{"compound": "MgSeO₄", "space_group": "Pnma", "system": "dysprosium dopant on a magnesium site", "method": "r2SCAN with HSE06 band edges", "unpaired electrons outside 4f shells (charge +1)": 0.00, "unpaired electrons outside 4f shells (charge 0)": 1, "unpaired electrons outside 4f shells (charge -1)": 0.00}
{"compound": "GaNbO₄", "space_group": "C2/m", "system": "gadolinium dopant on a niobium site", "method": "r2SCAN with HSE06 band edges", "unpaired electrons outside 4f shells (charge +3)": 1, "unpaired electrons outside 4f shells (charge +2)": 0.00, "unpaired electrons outside 4f shells (charge +1)": 1, "unpaired electrons outside 4f shells (charge 0)": 0.00, "unpaired electrons outside 4f shells (charge -1)": 1, "unpaired electrons outside 4f shells (charge -2)": 0.00}
{"compound": "ErBi₂O₄Cl", "space_group": "P4/mmm", "system": "magnesium dopant on an erbium site", "method": "r2SCAN with HSE06 band edges", "unpaired electrons outside 4f shells (charge +1)": 0.00, "unpaired electrons outside 4f shells (charge 0)": 1, "unpaired electrons outside 4f shells (charge -1)": 0.00}
{"compound": "Pr₂(HPO₃)₃·H₂O", "space_group": "P2₁/c", "system": "praseodymium self-interstitial", "method": "r2SCAN with HSE06 band edges", "unpaired electrons outside 4f shells (charge -3)": 0.00}
{"compound": "Rb4Mg3H10", "space_group": "Cmce", "system": "Er on Mg's site, site 8f at 0 0.12 0.84", "method": "r2SCAN with HSE06 band edges", "unpaired electrons outside 4f shells (charge +1)": 0.00, "unpaired electrons outside 4f shells (charge 0)": 1, "unpaired electrons outside 4f shells (charge -1)": 2}
{"compound": "AgZn₃InS₅", "space_group": "P1", "system": "dysprosium dopant on a silver site, site 1a at 0.5 0.52 0.6", "method": "r2SCAN with HSE06 band edges", "unpaired electrons outside 4f shells (charge +2)": 0.00, "unpaired electrons outside 4f shells (charge +1)": 1, "unpaired electrons outside 4f shells (charge 0)": 0.00}